Calculations on a (010) slab of MgHg2Se3 (Imm2) with the study of adsorption in HSE06 (starting from r2SCAN+rVV10's structures) yield an oxygen adsorption energy calculated with the HSE06 hybrid functional of 2.00 eV, a sulfur adsorption energy calculated with the HSE06 hybrid functional of 1.18 eV and an oxygen adsorption energy minus sulfur adsorption energy with the HSE06 hybrid functional of 0.83 eV.